formula, symmetry, method, result
Mg2Ni2Ta2O9, P-3c1, r2SCAN+U, crystal density 6.97 g/cm³; energy above the convex hull of competing phases 20 meV/atom
monoclinic C₆H₅NO₃, "P2₁/m, monoclinic", HSE06+BSE, binding energy E_bind of the lowest momentum-direct exciton 2.092 eV; EX (lowest bright state) 2.484 eV